Formula, Symmetry, Theory, Mean Bader charge (Fe) [e], Mean Bader charge (Ni) [e]
Ni3Fe, P-6m2, r²SCAN, 0.25, -0.08